LuZrTi2P2 (I4mm) was studied in PET-OMat-S (machine-learned potential), where its elastic constant C44 equals 88.11 GPa, its Poisson's ratio (Hill average) equals 0.236, its longitudinal speed of sound in a polycrystal equals 5.828 km/s, its transverse speed of sound in a polycrystal equals 3.425 km/s and its elastic Debye temperature equals 438.3 K.

CuZnSnO4 (Imma) (T/K = 600) was studied in DFT-r2SCAN, where its cubic forces at classical thermal displacements percent of harmonic equals 25, its four phonon percent of heat carrying phonons scattering equals 10 and its tunnelling percent of conductivity equals 6.

NiRh4Pt7 (P-3m1) was studied in DFT-r2SCAN, where its resistivity times mean free path along worst axis equals 15.1 ×10⁻¹⁶ Ω m² and its spin polarisation of current equals 3 %.

Within DFT-r2SCAN, Hg3BeS4 (I-42m) is found to have a Frohlich binding (hole) of 32 meV and a Frohlich binding (electron) of 15 meV.

Within r²SCAN+rVV10, a-S0.7Ge0.15Te0.15 (remark: a learned potential made the glass) is found to have a mean Born charge (Ge) of 2.60 e, a mean Born charge (S) of -0.79 e and a mean Born charge (Te) of 1.07 e.

BaZnTeO5 (C2/c) was studied in DFT-r2SCAN, where its calculated least direct gap with spin-orbit coupling equals 2.20 eV.

Within PBEsol+DMFT, L21 FeCo2Al is found to have a largest lasting moment of a d shell in the paramagnet of 2.563 μB and a largest instantaneous moment of a d shell of 2.776 μB.

Within r²SCAN+rVV10, a-Hf-Ta-O (cation ratio Hf:Ta = 57:43) (remark: a learned potential made the glass; this method failed its lab check; its conductivities tend to be low) is found to have a Allen-Feldman thermal conductivity (100 K) of 0.364 W/(m K), a Allen-Feldman thermal conductivity (150 K) of 0.495 W/(m K), a Allen-Feldman thermal conductivity (200 K) of 0.595 W/(m K), a Allen-Feldman thermal conductivity (250 K) of 0.672 W/(m K), a Allen-Feldman thermal conductivity (400 K) of 0.803 W/(m K) and a Allen-Feldman thermal conductivity (500 K) of 0.845 W/(m K).

CuGaTeS (Cc) was studied in Boltzmann equation in r²SCAN, where its share of the lattice thermal conductivity that is tunnelling between modes in r2SCAN at 300 K equals 0.97 %, its ratio of the best direction's lattice thermal conductivity to the worst's at 300 K by the Boltzmann equation in r2SCAN equals 1.28, its lattice thermal conductivity in its worst direction at 300 K by the Boltzmann equation in r2SCAN equals 6.98 W/(m K), its mean width of the phonons, as a share of their frequency, in r2SCAN at 300 K equals 1.9 % and its mean lattice thermal conductivity at 300 K by the Boltzmann equation in r2SCAN equals 7.95 W/(m K).

Within r²SCANh, PrNdW2N6 (R3) is found to have a static dielectric constant of 65.8.

A neutral Gd antisite on the Pd site (Gd_{Pd}) in GdPd2O4 (I4_1/a) (vs. pure elements, 28 atoms/cell) was studied in DFT-HSE06 (remark: doubtful: it includes the strain energy of another functional's geometry), where its formation energy equals -6.15 eV.

Within r²SCAN with HSE06 band edges, Te on Bi's site in half-Heusler YPdBi (F-43m) (in the growth that favours it most) is found to have a formation energy with Fermi level in mid gap of 0.61 eV.

Within r²SCAN+SOC, Sc8BiSbTe6 (Fmm2) is found to have a density of states within about 0.4 eV of the Fermi level of 0.604 states/eV per atom.

Within DFT-r2SCAN, the MgIr2O4 (311) surface (Fd-3m) is found to have a surface energy of 1.54 J/m2.

Within DFT-r2SCAN, LaNiRhSbP (P4/nmm) is found to have a density of 8.00 g/cm³.

Within PET-OMat-S (machine-learned potential), AuGa (P-6m2) is found to have a lowest optical phonon at the zone centre (negative if imaginary) of 97.34 cm⁻¹.

Within HSE06+BSE, LiLuC2O6 (R-3) (+2.4% strain along [0001], no Poisson relaxation) (remark: doubtful) is found to have a binding energy of the lowest direct exciton of 2.623 eV, an energy of the lowest bright exciton of 5.370 eV and a refractive index at 589 nm with excitons of 1.807.

Within a model fitted to full electron-phonon transport (PBEsol, on bands fitted to HSE06's, with spin-orbit coupling), chalcopyrite magnesium silicon phosphide (I-42d) is found to have a best power factor with holes, as a mean over directions, by a model fitted to full matrix elements of 9.5 μW/(cm K²).

Na2FeS2 (Ibam) was studied in DFT-r2SCAN, where its energy above hull equals 3 meV/atom, its cohesive energy equals 3.60 eV/atom and its density equals 2.71 g/cm³.

Holes in La4N2Te2Se (C2/m) was studied in HSE06 + SOC, where its highest power factor over relaxation time (300 K) equals 7.5 ×10¹⁰ W/(m K² s), its highest power factor over relaxation time (600 K) equals 20 ×10¹⁰ W/(m K² s) and its highest power factor over relaxation time (900 K) equals 30 ×10¹⁰ W/(m K² s).

MgAu4Zn2Sn (R-3m) was studied in DFT-r2SCAN, where its volume equals 18.1 Å³/atom.

MgMn3TiO8 (C2/m) was studied in r²SCAN+U, where its hole mass (at 17° from the normal to the ab plane) equals 1.5 m_e and its hole mass (along b) equals 3.6 m_e.

Within DFT-PBEsol, NaGaS2 (I4/mcm) is found to have a hole mass (harmonic mean over directions) of 0.859 m_e, a shear modulus (Hill average) of 12.50 GPa, a Young's modulus (Hill average) of 33.34 GPa, an elastic constant C11 of 61.63 GPa, an elastic constant C12 of 25.88 GPa and an elastic constant C13 of 6.76 GPa.

Within DFT-r2SCAN, Zr3IrGa3 (Cmcm) is found to have a volume of 18.1 Å³/atom.

Within r²SCAN shifted to the HSE06 gap, Tl2Ag3(PO4)3 (C2/c) is found to have a refractive index at 589 nm (perpendicular to the ab plane) of 1.93, a refractive index at 589 nm (along b) of 1.93 and a refractive index at 589 nm (along a) of 1.98.

Within DFT-r2SCAN, La3Cu2Zn (P4/mmm) is found to have a nearest neighbours (La–Cu) of 3.16 Å and a nearest neighbours (La–Zn) of 3.23 Å.

Ra2EuWO6 (Fm-3m) was studied in DFT-r2SCAN, where its site moments (Eu) equals 6.45 μB and its site moments (W) equals 0.14 μB.

Sr2La2In3 (R-3m) was studied in DFT-r2SCAN, where its bulk modulus equals 32 GPa.

ordered In0.875Ga0.125Te0.375Se0.625 (P3m1) was studied in HSE06+D3, where its calculated band gap equals 0.73 eV.

Within DFT-r2SCAN, the AgPtAsS2 (010) surface (Cmc2_1) (outermost layer Ag, subsurface S) is found to have a surface energy of 0.56 J/m2.

CaSnTeO6 (Pna21) was studied in r²SCAN+rVV10, where its volume equals 12.3 Å³/atom.

Ag2CuIn4 (C2/m) (pressure: 2 GPa) was studied in DFT-r2SCAN, where its volume equals 20.6 Å³/atom.